DFT results

BaPbZrNbO6 (space group P4/nmm) by GGA-PBEsol → cell volume V (20 atoms) 277.8 Å³
Na4SiSe2S2 (space group P21212) by GGA-PBE → cell volume V (Z = 2) 455.0 Å³